With r2SCAN, we obtain for fluorite-type thulium dihydride a ħω_max of 150 meV.
With r2SCAN, we obtain for PtBaSb [P-6m2] a ħω_max of 22 meV.
Calculations on PtDyAs [P6$_3$/mmc] with r2SCAN yield a ħω_max of 31 meV.